Calculated properties

C15H18N2O4 [P-1] was studied in r2SCAN+SOC, where its hole-band spin splitting equals 0.00 meV, its valence-band spin-splitting strength αv equals 0.00 eV Å, its spin-splitting energy ΔE (CB) equals 0.00 meV and its conduction-band spin-splitting constant α equals 0.00 eV Å. Within r2SCAN+rVV10, GaIn4As5 [Imm2] is found to have a net spin moment of 0.0 μB per atom. Ru5NiSc6 [Immm] was studied in r2SCAN, where its R(450 nm) equals 38 %, its R(550 nm) equals 42 %, its R(633 nm) equals 39 % and its R(650 nm) equals 40 %. Within r2SCAN, YGe2 [Cmcm] is found to have an unscreened plasma energy of the conduction electrons of 5.35 eV, a minimum unscreened plasma energy over polarizations of 2.84 eV, a first (lowest) plasmon energy of 15.62 eV, a −ε′/ε″ (633 nm) of 0.27, a percentage of solar radiation absorbed by an opaque slab of 41 % and a visible light transmittance of a 10 nm film of 34 %. Within r2SCAN+rVV10, Cu2K3CsP2 [Pm] is found to have an electron band mass of 0.42 m0. Within r2SCAN, Ga2Pt9Co [P4/mmm] is found to have an EFG Vzz (Co) of -3.60 ×10²¹ V/m², a cobalt electric field gradient (EFG) asymmetry parameter of 0.00, a magnitude of e²qQ/h at the Co site of 36.6 MHz, a Co NQR frequency ν_NQR (highest line) of 7.83 MHz, an EFG Vzz (Ga) of 0.12 ×10²¹ V/m² and a gallium electric field gradient (EFG) asymmetry parameter of 0.00. Sc3Rh2In3 [P-62m] was studied in r2SCAN, where its worst-axis resistivity scaling figure of merit ρ0 × λ equals 17.6 ×10⁻¹⁶ Ω m². Hf2CS MAX phase was studied in r2SCAN, where its DOS at the Fermi level (SOC included) equals 0.15 per eV per atom and its cohesive energy including spin-orbit coupling equals 7.13 eV atom⁻¹.